First-principles data

At the hybrid DFT (HSE06) level, Rh2O3(II)-type gallium oxide (-0.5% biaxial strain in the (010) plane) shows a first-shell Ga bond distance (max.) of 2.119 angstrom and a strain perpendicular to the (010) plane of 0.360 %.